PBEsol predicts that K3BrI2 in Imm2 has an E_f of -1.58 eV atom⁻¹. r²SCAN gives Na3Ga(PO4)2 in P-1 an E_f of -2.39 eV atom⁻¹. r²SCAN gives Ra2PtO2 (radium platinum oxide) in I4/mmm an E_f of -2.00 eV atom⁻¹. MS2 gives Ti6Ga2P (titanium gallium phosphide) in P-62m (remark: doubtful: it includes the strain energy of another functional's geometry) an E_f of -0.69 eV atom⁻¹. r²SCAN gives CeNbN3 (cerium niobium nitride) in P2_1/m an E_f of -1.44 eV atom⁻¹. r²SCAN gives ZrTi5N4 (zirconium titanium nitride) in C2/m an E_f of -1.59 eV atom⁻¹. r2SCAN+rVV10 gives KTlSiSe3 in C2/m an E_f of -0.84 eV atom⁻¹. r²SCAN predicts that Mo3N2 (molybdenum nitride) in C2/m has an E_f of -0.40 eV atom⁻¹. HSE06 predicts that Fe5Sn2Si (iron tin silicide) in Cmmm (remark: not the ground state; doubtful: it includes the strain energy of another functional's geometry) has an E_f of 0.47 eV atom⁻¹. r²SCAN gives Sc6ZnIn3 in P21/m an E_f of -0.42 eV atom⁻¹. r²SCAN predicts that BeGa23Nb5PO48 in P1 has an E_f of -2.22 eV atom⁻¹. r²SCAN gives the Sr-Au-In compound Sr5Au2In in I4/mcm an E_f of -0.61 eV atom⁻¹. r²SCAN gives MgFeW2N4 (magnesium iron tungsten nitride) in P2_1/m an E_f of -0.69 eV atom⁻¹. r²SCAN gives YCuS2 (yttrium copper sulfide) in Pnma an E_f of -1.60 eV atom⁻¹. Measurements on CdO (monteponite, Fm-3m) find a formation enthalpy of -61.7 kcal/mol (298 K). HSE06 predicts that wurtzite cadmium(II) oxide in P6_3mc has an E_f of -1.02 eV atom⁻¹. r2SCAN+rVV10 predicts that C3H4BrN3O3Pb in Pna2_1 has an E_f of -0.62 eV atom⁻¹. HSE06 gives Pb5SSe4 in Immm an E_f of -0.60 eV atom⁻¹. r²SCAN gives the Ca-Pd-In compound CaPd6In5 in Cmmm an E_f of -0.62 eV atom⁻¹. MACE-MPA-0 (machine-learned potential) predicts that V4AuAlGe2 in P-6m2 has an E_f of 0.02 eV atom⁻¹. r²SCAN gives Sc5Te in Cm an E_f of -0.34 eV atom⁻¹. SevenNet-l3i5 (machine-learned potential) predicts that VW2C2 (vanadium tungsten carbide) in Immm has an E_f of -0.12 eV atom⁻¹. r²SCAN predicts that Sr2ZnO2(SO4) in Pca2_1 has an E_f of -2.36 eV atom⁻¹. r²SCAN gives K2La4Cu4S9 (potassium lanthanum copper sulfide) in C2/m an E_f of -1.66 eV atom⁻¹. r2SCAN+SOC gives AgHg2GaSe2S2 in Cm an E_f of -0.37 eV atom⁻¹.